First-principles data

## S1 Se1 Sn1 in P2₁/m
PBE+D3(BJ) results
unit cell volume (6 atoms): 144.5 Å³
volume per atom: 24.09 Å³

## Hf1 O6 Pb2 Ti1 in P4mm
vdW-DF-C09 results
unit cell volume: 132.4 Å³
number of formula units Z: 1
volume per atom: 13.24 Å³

## K1 Se2 Ta1 in P6₃/mmc
r²SCAN results
cell volume (8 atoms): 181.0 Å³

## SrRhF6 in R-3m
CHGNet 0.3.0 (machine-learned potential) results
cell volume (hexagonal axes, Z = 3): 329.7 Å³
volume per atom: 13.74 Å³

## ZnZrO3 in R-3
PBEsol results
unit cell volume (hexagonal axes, 30 atoms): 346.0 Å³
volume per atom: 11.53 Å³

## fcc iridium
RPBE results
cell volume V (4 atoms): 58.88 Å³

## Al5 Ce4 Ni15 in Cmmm
r²SCAN results
cell volume (48 atoms): 686.4 Å³
volume per atom: 14.30 Å³

## Au3 Ge4 In1 Sr2 in P4̄m2
HSE06 results
unit cell volume (Z = 1): 221.6 Å³

## BaAl2ZrO6 in P-3m1
r²SCAN results
unit-cell volume: 127.9 Å³
number of atoms in the cell: 10
volume per atom: 12.79 Å³

## Ba3Sc2Cr2As2O5 in I4/mmm
PBEsol results
unit cell volume: 481.5 Å³
number of atoms in the cell: 28

## Er1 Ge1 Ni1 Si2 in Cmmm
r²SCAN results
unit cell volume: 328.4 Å³
number of formula units Z: 4
volume per atom: 16.42 Å³

## C1 Hf2 N3 Nb2 in R3̄m
r²SCAN results
volume of the conventional unit cell (hexagonal axes): 272.4 Å³
number of atoms in the cell: 24

## As1 Ca1 in P6̄2m
r²SCAN results
conventional cell volume: 317.9 Å³
number of formula units Z: 6

## beryllium selenide in P4/nmm
r²SCAN+D3(BJ) results
unit-cell volume (4 atoms): 73.71 Å³

## Ge1 Si4 in C2
PBE results
volume of the conventional unit cell: 420.8 Å³
number of atoms in the cell: 20
volume per atom: 21.04 Å³

## Fe2 Mn3 Si3 in P6₃/mcm
r²SCAN results
unit cell volume (Z = 2): 194.9 Å³
volume per atom: 12.18 Å³

## Ge1 O3 Ti1 in P4mm
PBEsol results
unit cell volume: 61.76 Å³
number of formula units Z: 1

## Al4 As1 P2 Sb1 in Pmm2
SevenNet-0 (machine-learned potential) results
unit cell volume: 186.0 Å³
number of formula units Z: 1

## Cl8 Pb1 Rb2 Rh1 in P1̄
r²SCAN+rVV10 results
unit-cell volume: 366.8 Å³
number of formula units Z: 1

## xenon difluoride in I4/mmm
rVV10 results
unit cell volume (6 atoms): 123.4 Å³
volume per atom: 20.56 Å³

## Al2 Pd1 Sr2 in C2/c
r²SCAN results
unit cell volume: 542.6 Å³
number of formula units Z: 4

## Bi3 Sn4 in R3̄m
r²SCAN+rVV10 results
volume of the unit cell (hexagonal axes): 645.3 Å³
number of formula units Z: 3
volume per atom: 30.73 Å³

## Al3 Ta3 Ti2 in Pmmm
r²SCAN results
cell volume V (8 atoms): 133.7 Å³

## nickel monoxide in P6₃/mmc
r²SCAN+U results
cell volume: 36.92 Å³
number of formula units Z: 2
volume per atom: 9.230 Å³

## As5 Ga1 In6 Sb2 in R3m
PBEsol results
cell volume V (hexagonal axes): 1229 Å³
number of formula units Z: 3

## Mg3 Sc1 Y2 in P4/mmm
r²SCAN results
cell volume: 157.6 Å³
number of atoms in the cell: 6
volume per atom: 26.27 Å³

## Cd1 Hg1 N8 Ti9 Zn2 in P2/m
r²SCAN results
unit cell volume (Z = 2): 481.3 Å³
volume per atom: 11.46 Å³

## Y2Rh2PbSi in Imma
PBEsol results
volume of the unit cell: 492.1 Å³
number of atoms in the cell: 24

## Cu6 Pt1 in R3̄
HSE06 results
unit cell volume (hexagonal axes, 21 atoms): 262.7 Å³

## Co5 Fe4 Ge3 in P3m1
r²SCAN results
unit cell volume (Z = 1): 137.9 Å³

## Na4In3GaO8 in R-3m
r²SCAN results
conventional cell volume (hexagonal axes): 568.3 Å³
number of formula units Z: 3

## rock-salt germanium monoselenide in Fm3̄m
rev-vdW-DF2 results
cell volume: 185.1 Å³
number of formula units Z: 4